r²SCAN+U+rVV10 shifted to the HSE06 gap gives NaLi2TiBr6 in P1 a calculated absorption threshold measured from the band-gap energy of 0.17 eV, a direct optical absorption onset E_onset at 10 μm⁻¹ of 3.79 eV, an optical absorption coefficient for vertical transitions at a wavelength of 589 nm of 0.00 per μm and an ideal solar conversion efficiency of a 0.5 micron thick PV cell without phonon-assisted absorption of 4.1 %.